First-principles data

When NaMn4O8 in P42/m (element: Na) is calculated with r²SCAN+U, the V_avg for complete Na removal is 3.19 V.
We ran r²SCAN+U on NaTiVO4 in P21 (element: Na) and found that its V_avg for complete Na removal is 2.78 V.